First-principles data

With PET-MAD-S 1.6+D3(BJ) (machine-learned potential), we obtain for wurtzite InN [P63mc] a conventional cell volume (4 atoms) of 61.61 Å³.

With r2SCAN meta-GGA, we obtain for the Ti-Co-Ru-Al compound Ti6CoRu7Al2 [C2, no. 5] a volume of the unit cell (32 atoms) of 446.1 Å³.

With SCAN, we obtain for Al1 Be2 Cu1 Hg1 Te5 [C222, no. 21] a cell volume V (Z = 4) of 1060 Å³.

Calculations on Cs1 I2 K1 O6 [Pm, no. 6] with SOGGA yield a unit-cell volume (10 atoms) of 180.8 Å³.

Calculations on the Sc-Ru-Bi compound Sc6RuBi2 [P-62m, no. 189] with r2SCAN meta-GGA yield a cell volume (Z = 1) of 208.7 Å³.

Calculations on the Rb-K-Pd compound RbKPd [F-43m, no. 216] with r2SCAN+rVV10 yield a cell volume of 480.7 Å³ and a number of formula units Z of 4.

Calculations on IrBiTe (iridium bismuth telluride) [P213, no. 198] with DFT (PBEsol) yield a conventional cell volume of 277.1 Å³, a number of formula units Z of 4 and a volume per atom of 23.09 Å³.

Calculations on the Nb-Co-Ru compound Nb4CoRu5 [C2/m, no. 12] with r2SCAN meta-GGA yield a unit-cell volume of 303.8 Å³ and a number of atoms in the cell of 20.